DFT results

Mg$_{4}$Pt$_{2}$PdAg in R$\bar{3}$m, No. 166 was studied in r2SCAN, where its E$_{f}$ equals -0.70 eV atom⁻¹.
Within r2SCAN, Fe$_{3}$Cu$_{4}$ in R3, No. 146 is found to have an E$_{f}$ of 0.16 eV atom⁻¹.